KH4ClF4 (space group I41/a) / HSE06 / calculated bandgap energy 7.64 eV
Cs2GeCl4 (space group Fmm2) / HSE06 / calculated bandgap energy 2.77 eV
ordered TlI0.25Cl0.75 (space group Im-3m) / HSE06 / calculated bandgap energy 2.25 eV
NaNCO (space group R3m), +1.5% biaxial strain in the (0001) plane / HSE06@PBE / calculated bandgap energy 5.91 eV
Cs5Pb3F15 (space group P63mc) / HSE06 / calculated bandgap energy 3.12 eV
Rb2BaW2O8 (space group C2/c) / r2SCAN / calculated bandgap energy 5.58 eV
CsTaB2O6 (space group Pmn21) / HSE06 / calculated bandgap energy 5.00 eV
Ac2BiO3Br3 (space group C2/m) / HSE06 / calculated bandgap energy 4.97 eV
alpha-MgH2 (space group P42/mnm), +4.5% shear strain between [001] and [100] / LDA / calculated bandgap energy 3.24 eV
lithium antimonide (Li3Sb) (space group Fm-3m) / PBE0 / calculated bandgap energy 1.94 eV; vs experiment: band gap = 1.25 eV (β)
SrCdSn2O6 (space group R3) / DD-r2SCANH with spin-orbit coupling / calculated bandgap energy 3.90 eV
K2TlRhF6 (space group R3) / r2SCAN / calculated bandgap energy 2.66 eV